First-principles data

tetragonal MgCa4Ba in P4/mmm, tetragonal by mBEEF => unit cell volume 261.0 Å³, number of atoms in the cell 6
tetragonal Ni2MnMo in P4/mmm, tetragonal by SevenNet-0 (machine-learned potential) (remark: not the ground state; doubtful: it relaxed to a cell whose proportions differ from the given one's by over 8%) => unit cell volume (Z = 1) 50.85 Å³
monoclinic IrBiO3 in P21/m, monoclinic by r2SCAN+rVV10 => unit cell volume 662.5 Å³, number of atoms in the cell 50
monoclinic Zn2SnK2Te4 in C2/m, monoclinic by HISS => unit cell volume 596.4 Å³, number of formula units Z 2, volume per atom 33.13 Å³
monoclinic Ba2CdB2O6 in C2/m, monoclinic by HSE06 => unit cell volume 302.3 Å³, number of atoms in the cell 22, volume per atom 13.74 Å³
InGaSSe in Pmn21 by r2SCAN (remark: doubtful: it relaxed to a cell whose proportions differ from the given one's by over 8%) => unit cell volume 198.8 Å³, number of atoms in the cell 8
rhombohedral TaLaCa2Se6 in R-3, rhombohedral by PET-OMat-S (machine-learned potential) => unit cell volume (hexagonal axes) 875.3 Å³, number of atoms in the cell 30
rocksalt GaAs in Fm-3m, cubic by GFN1-xTB (tight binding) => unit cell volume (Z = 4) 157.1 Å³, volume per atom 19.63 Å³
tetragonal BiPt2Sc2Sb in P-4m2, tetragonal by PBEsol => unit cell volume 129.8 Å³, number of formula units Z 1, volume per atom 21.63 Å³
triclinic Mg2Li3NaGe2Se8 in P1, triclinic by HSEsol => unit cell volume 395.7 Å³, number of formula units Z 1, volume per atom 24.73 Å³
Rh4Cu in I4/m by PBEsol => unit cell volume (10 atoms) 131.5 Å³
rhombohedral In2LuGaO6 in R3, rhombohedral by MACE-MPA-0+D3(BJ) (machine-learned potential) => unit cell volume (hexagonal axes) 366.8 Å³, number of atoms in the cell 30, volume per atom 12.23 Å³